Simulation summary

DFT-PBEsol run on Sn2GeP4 (space group P21/m) finished: volume of the unit cell (Z = 2) = 373.8 Å³
HSE12s run on Ta3Cu2 (space group I4/mmm) finished: volume of the unit cell (Z = 2) = 157.6 Å³
mBEEF run on zinc-blende strontium oxide finished: volume of the unit cell = 176.6 Å³, number of atoms in the cell = 8
PET-OMAD-S (machine-learned potential) run on SrPd2Si2 (space group I4/mmm) finished: volume of the unit cell = 180.6 Å³, number of atoms in the cell = 10